- Sc$_2$(HPO$_3$)$_3$ in P6$_3$/m: DFT-r2SCAN highest LO frequency of the IR-active modes 2502 cm-1
- Na$_4$B$_2$O$_5$ in C2/c: DFT-r2SCAN highest LO frequency of the IR-active modes 1447 cm-1
- orthorhombic C2H8B2F6LiNO in Cmcm, orthorhombic: r2SCAN and r2SCAN+rVV10 highest LO frequency of the IR-active modes 3725 cm-1
- Gd(SeO$_3$)Cl in Pnma: r2SCAN and HSE06 highest LO frequency of the IR-active modes 901 cm-1
- Gd$_3$SbO$_7$ in Cmcm: r2SCAN and HSE06 highest LO frequency of the IR-active modes 741 cm-1
- BaCuScTe2Se in Cmcm: r2SCAN and r2SCAN+rVV10 highest LO frequency of the IR-active modes 248 cm-1
- calcium ferrite-type MgAl$_2$O$_4$ in Pnma: DFT-r2SCAN highest LO frequency of the IR-active modes 901 cm-1
- CuC$_2$N$_3$ in Cmcm: r2SCAN and r2SCAN+rVV10 highest LO frequency of the IR-active modes 2394 cm-1
- Sr$_2$CuO$_2$Cl in R-3m: DFT-r2SCAN highest LO frequency of the IR-active modes 694 cm-1
- FeRhTeO$_6$ in P4$_2$nm: r2SCAN+U and HSE06 highest LO frequency of the IR-active modes 752 cm-1
- TmFeO$_3$ in Pnma: r2SCAN+U and HSE06 highest LO frequency of the IR-active modes 680 cm-1
- NiZrF6 in R-3: r2SCAN+U and HSE06 highest LO frequency of the IR-active modes 653 cm-1
- Ba2La4CuPtO10 in Cmmm: r2SCAN and HSE06 highest LO frequency of the IR-active modes 683 cm-1
- Ba2CuO2Cl in R-3m: DFT-r2SCAN highest LO frequency of the IR-active modes 683 cm-1
- HfTi$_2$Pt$_4$Sb$_4$ in I-42m: DFT-r2SCAN highest LO frequency of the IR-active modes 264 cm-1
- BaCaZnSe$_3$ in Cmcm: r2SCAN and r2SCAN+rVV10 highest LO frequency of the IR-active modes 260 cm-1